Simulation summary

ordered Mg$_{0.5}$Zn$_{0.5}$Te [P$\bar{4}$m2], missing Mg atom by r2SCAN+rVV10 with HSE06 band edges (remark: further charges may be stable) -> PL FWHM (300 K, electron capture, initial charge -1) 0.32 eV